PBE predicts that Zn$_2$AuCr$_3$ in P$\bar{3}$m1 (remark: another spin order may be lower) has a total magnetic moment per formula unit of 10.46 μB. LDA gives GaCo$_3$Mn$_3$Ge in P4mm (remark: another spin order may be lower) a magnetic moment of 10.14 μB per formula unit. r²SCAN+rVV10 predicts that Zn$_2$Si$_2$AsP$_3$ in C2 has a magnetic moment of 0.00 μB/formula unit. r²SCAN+U gives PuFePb$_2$O$_8$ in Cmmm a magnetic moment of 0.00 μB per formula unit. PBEsol predicts that CoOF in P4$_1$2$_1$2 (remark: not the ground state) has a net magnetic moment per f.u. of 1.99 μB. r²SCAN+rVV10 gives TiBi$_2$O$_5$ in Cmc2$_1$ a total spin moment of 0.00 μB/formula unit. r²SCAN+U predicts that ZrNi$_2$O$_4$ in Fd$\bar{3}$m has a magnetic moment of 4.00 μB per formula unit. r²SCAN+rVV10 predicts that Pa2Se4Cl in Ima2 has a total magnetic moment of 1.00 μB/formula unit. HSE06 gives Ti2PoO6 in P-31m a total magnetic moment of 0.00 μB/formula unit. MS2 predicts that Fe$_2$As in P4/nmm has a magnetic moment per formula unit of 0.9 μB. r2SCAN predicts that cerussite (PbCO$_3$) has a net moment of 0.00 μB/formula unit. PBEsol predicts that Ni$_2$PtCo in Pmm2 has a total spin moment of 3.51 μB per formula unit. r2SCAN gives TaRu7 in P-6m2 a magnetic moment of 0.00 μB/formula unit. r²SCAN+rVV10 gives Na$_3$SH$_3$Se$_2$ in Cm a total spin moment of 0.00 μB per formula unit. HSE06 gives Mg$_2$SrBa$_3$Te$_2$O$_{12}$ in R3m a magnetic moment of 0.00 μB per formula unit. r²SCAN+rVV10 gives MgNa$_2$H$_4$ in I4/mmm a magnetic moment of 0.00 μB per formula unit.